First-principles data

| formula | space group | functional | result |
|---|---|---|---|
| YCuAl3 | I4mm | r²SCAN | formation energy relative to the convex hull 0.0 meV per atom; cohesive energy 4.25 eV atom⁻¹; N(E_F) 0.25 per eV per atom; band value of the electronic specific heat coefficient 2.90 mJ/(mol K²); density 4.29 g/cm³ |
| SnSbAs | Imm2 | r2SCAN+rVV10 | formation energy relative to the convex hull 44 meV per atom; cohesive energy 3.13 eV atom⁻¹; N(E_F) 0.29 per eV per atom; band value of the electronic specific heat coefficient 2.04 mJ/(mol K²); density 6.63 g/cm³; ΔH_f (incl. SOC) -0.016 eV atom⁻¹ |
| ZnBeSe2 | P3m1 | r²SCAN | S_vib(50 K) 11.6 J/(mol K); S_vib(100 K) 37.2 J/(mol K); S_vib(200 K) 82.4 J/(mol K); S_vib(298 K) 115.6 J/(mol K); S_vib(600 K) 180.8 J/(mol K); S_vib(1000 K) 230.8 J/(mol K) |
| AgCuZnSiTe4 | I-4 | r2SCAN+rVV10 | C_v(50 K) 85.6 J/(mol K); C_v(100 K) 143.2 J/(mol K); C_v(200 K) 180.0 J/(mol K); C_v(298 K) 189.6 J/(mol K); C_v(600 K) 196.8 J/(mol K); C_v(1000 K) 198.4 J/(mol K) |